FeCoTe2 (Imm2) by MACE-MPA-0 (machine-learned potential) → cell volume 289.6 Å³, number of atoms in the cell 16
NbHf7Si8 (Pmmm) by r2SCAN → cell volume V 276.8 Å³, number of atoms in the cell 16
Cs<sub>2</sub>MgH<sub>4</sub> (I4/mmm) by LDA → unit cell volume (Z = 2) 246.5 Å³
Li<sub>2</sub>Mn<sub>2</sub>TiSe<sub>6</sub> (P-31m) by MACE-MPA-0 (machine-learned potential) → volume of the unit cell (Z = 1) 220.2 Å³
Zr<sub>5</sub>Pd<sub>5</sub>Cu<sub>2</sub>Au<sub>8</sub> (P2/c) by r2SCAN → conventional cell volume 680.8 Å³, number of atoms in the cell 40
Cs<sub>4</sub>FeRuO<sub>6</sub> (P2/c) by r²SCAN+U → unit cell volume (24 atoms) 483.6 Å³, volume per atom 20.15 Å³
α-BeH<sub>2</sub> by PET-MAD (a learned potential that was trained on r²SCAN), at its own relaxed structure and not DFT's → volume of the unit cell (Z = 12) 281.2 Å³, volume per atom 7.810 Å³
Ti<sub>3</sub>Fe<sub>3</sub>Si<sub>2</sub>B (P-62m) by r2SCAN → cell volume 109.1 Å³, number of formula units Z 1, volume per atom 12.12 Å³
Pd3Cu (Pmm2) by HSE06 → cell volume 57.45 Å³, number of formula units Z 1
TaPd<sub>7</sub> (C2/m) by EAM (force field) → volume of the conventional unit cell 243.6 Å³, number of atoms in the cell 16
InOsO<sub>4</sub> (P2/c) by r2SCAN → unit cell volume 141.6 Å³, number of atoms in the cell 12
Ru2VGe (Fm-3m) by r²SCAN+D3 → unit cell volume (16 atoms) 211.4 Å³
In<sub>3</sub>NAs<sub>2</sub> (P3m1) by SevenNet-l3i5 (machine-learned potential) → volume of the conventional unit cell (6 atoms) 146.3 Å³
PbF<sub>2</sub> (Fm-3m) by SCAN → unit cell volume 206.0 Å³, number of atoms in the cell 12
KLiO (Cmce) by PBEsol → unit cell volume 348.9 Å³, number of atoms in the cell 24
GaAlSb2 (R3m) by PET-OMat-S (machine-learned potential) → unit cell volume (hexagonal axes) 361.6 Å³, number of formula units Z 3, volume per atom 30.13 Å³
V<sub>2</sub>CoRuAs<sub>2</sub> (P2<sub>1</sub>/m) by r2SCAN → volume of the unit cell 165.4 Å³, number of atoms in the cell 12
Cd2MgZnSe4 (Pm) by PBEsol → unit cell volume 209.3 Å³, number of formula units Z 1, volume per atom 26.16 Å³
Cs<sub>4</sub>Hg<sub>2</sub>Br<sub>3</sub> (P4/mmm) by r²SCAN+rVV10 → volume of the unit cell 350.8 Å³, number of formula units Z 1
HfSiO4 (I41/amd) by SevenNet-l3i5 (machine-learned potential) → unit cell volume 263.6 Å³, number of atoms in the cell 24
NbMoN<sub>2</sub> (P-3m1) by PBEsol → unit cell volume (Z = 1) 40.55 Å³
Ba15Ti24SnO64 (Cm) by r2SCAN → cell volume 3008 Å³, number of formula units Z 2
fcc Ag by GFN1-xTB (tight binding) → volume of the conventional unit cell 75.65 Å³, number of atoms in the cell 4
NiAs-type PtPb by r2SCAN → unit cell volume (4 atoms) 89.76 Å³
Ru<sub>2</sub>IrZnSi<sub>2</sub> (P-3m1) by r2SCAN → unit cell volume 76.14 Å³, number of formula units Z 1
LaFeO<sub>4</sub> (I4<sub>1</sub>/amd) by r²SCAN+U → conventional cell volume 360.7 Å³, number of formula units Z 4, volume per atom 15.03 Å³
In<sub>3</sub>Ga<sub>2</sub>AlN<sub>6</sub> (Cm) by PET-OMAD-S (machine-learned potential) → unit cell volume (Z = 2) 316.4 Å³, volume per atom 13.18 Å³
MgCu<sub>7</sub>S<sub>5</sub>Se<sub>3</sub> (P3m1) by PBEsol → unit-cell volume 296.2 Å³, number of formula units Z 1
Sr<sub>2</sub>Zn<sub>4</sub>AlInSi<sub>2</sub> (C2) by r²SCAN+SOC → volume of the conventional unit cell 407.3 Å³, number of atoms in the cell 20
Fe3SnSi (Pmm2) by r2SCAN → cell volume (Z = 16) 1274 Å³
Ag2InGaS4 (I-4) by PBEsol → unit cell volume (16 atoms) 358.0 Å³, volume per atom 22.38 Å³
VMnFeAl (F-43m) by r2SCAN (remark: doubtful) → unit cell volume (16 atoms) 188.3 Å³